formula, symmetry, theory, states at the Fermi level [per eV per atom]
LaSc5, "R32, no. 155", r²SCAN, 1.42
MnCo3, "I4/mmm, no. 139", r²SCAN, 0.75
anti-ThCr2Si2-type Ce2BiO2, -, r²SCAN, 1.02
LuRuGa2, "P21/m, no. 11", r²SCAN, 0.43
PaZrCo2, Amm2, r²SCAN, 0.73
AgCuScSe3, "Cmcm, no. 63", r2SCAN+rVV10, 0.54
La5MgIn4, P4/mmm, r²SCAN, 0.75
Hf4SiC2, "Cmcm, no. 63", r²SCAN, 0.33